DFT results

## La-Ag-Zn compound LaAg<sub>6</sub>Zn<sub>6</sub> (#71)
DFT (r2SCAN) results
mean Bader charge (La): 1.52 e
mean Bader charge (Ag): -0.30 e
mean Bader charge (Zn): 0.04 e

## CoTi<sub>2</sub>S<sub>4</sub> (cobalt titanium sulfide) (#227)
DFT (r2SCAN) results
mean Bader charge (Co): 0.89 e
mean Bader charge (Ti): 1.74 e
mean Bader charge (S): -1.09 e

## TiTaSi<sub>2</sub>Sb<sub>2</sub> (#99)
DFT (r2SCAN) results
mean Bader charge (Ti): 1.26 e
mean Bader charge (Ta): 1.00 e
mean Bader charge (Si): -0.52 e
mean Bader charge (Sb): -0.61 e

## CdTc2O8 (P-3m1)
r²SCAN+rVV10 results
mean Bader charge (Cd): 1.53 e
mean Bader charge (Tc): 2.63 e
mean Bader charge (O): -0.85 e

## Cr4SiSe8 (F-43m)
DFT (r2SCAN) results
mean Bader charge (Cr): 1.23 e
mean Bader charge (Si): 1.99 e
mean Bader charge (Se): -0.86 e

## BaAg<sub>2</sub>Se<sub>2</sub> (barium silver selenide) (#141)
r²SCAN+rVV10 results
mean Bader charge (Ag): 0.21 e
mean Bader charge (Ba): 1.46 e
mean Bader charge (Se): -0.94 e

## Pd-Cu-Sn compound Pd<sub>2</sub>CuSn (#225)
DFT (r2SCAN) results
mean Bader charge (Pd): -0.48 e
mean Bader charge (Cu): 0.22 e
mean Bader charge (Sn): 0.73 e

## Cu<sub>2</sub>PdSnSe<sub>4</sub> (copper palladium tin selenide) (#121)
DFT (r2SCAN) results
mean Bader charge (Cu): 0.45 e
mean Bader charge (Pd): 0.12 e
mean Bader charge (Sn): 1.14 e
mean Bader charge (Se): -0.54 e